Calculated properties

formula	space group	theory	remark	result
TiMoCo2Ge2	Pmn21	r²SCAN+rVV10	-	volume of the conventional unit cell (12 atoms) 158.8 Å³
copper indium telluride CuInTe<sub>2</sub>	P3m1	r2SCAN meta-GGA	-	unit cell volume (Z = 1) 120.8 Å³
Si3CS8	C2	DFT (PBEsol)	-	unit cell volume 574.5 Å³; number of atoms in the cell 24
Ti-Mn-Fe compound TiMnFe<sub>4</sub>	P3m1	r2SCAN meta-GGA	-	conventional cell volume (6 atoms) 76.80 Å³; volume per atom 12.80 Å³
Ag-Sc-In compound AgSc<sub>2</sub>In	P4/mmm	PET-OMat-S (machine-learned potential)	-	volume of the unit cell (Z = 1) 86.53 Å³
MgOHCl	P6<sub>3</sub>mc	r²SCAN+rVV10	-	cell volume V 100.4 Å³; number of formula units Z 2
BiBaSbO<sub>6</sub>	P312	r2SCAN meta-GGA	-	conventional cell volume (Z = 1) 150.0 Å³
SrHg2Sn2	I4/mmm	DFT (PBEsol)	-	unit cell volume 277.6 Å³; number of atoms in the cell 10
cerium mercury oxide Ce<sub>3</sub>HgO	Pm-3m	r²SCAN+rVV10	-	volume of the conventional unit cell (5 atoms) 117.6 Å³; volume per atom 23.52 Å³
La3MnInS7	P63	r²SCAN+rVV10	not the ground state	volume of the conventional unit cell (Z = 2) 565.6 Å³
Cd<sub>2</sub>GePbP<sub>4</sub>	I-4	r2SCAN meta-GGA	-	cell volume V 395.4 Å³; number of formula units Z 2
Ru-Fe-Ni compound RuFe<sub>2</sub>Ni	P4/mmm	PET-OMat-S (machine-learned potential)	doubtful: it relaxed to a cell whose proportions differ from the given one's by over 8%	volume of the conventional unit cell (Z = 1) 49.53 Å³
Ba<sub>6</sub>N<sub>3</sub>HBr<sub>2</sub>	P-3m1	r²SCAN+rVV10	-	cell volume V 324.0 Å³; number of formula units Z 1
hafnium zirconium carbide Hf<sub>4</sub>ZrC<sub>4</sub>	I4/m	PET-MAD-S 1.6 (machine-learned potential)	-	cell volume 251.1 Å³; number of formula units Z 2; volume per atom 13.95 Å³
NiAs-type MgSe	-	r2SCAN meta-GGA	-	unit cell volume (4 atoms) 82.32 Å³; volume per atom 20.58 Å³
DyErSe2Br2	Pmm2	r²SCAN+rVV10	-	unit cell volume (Z = 1) 180.3 Å³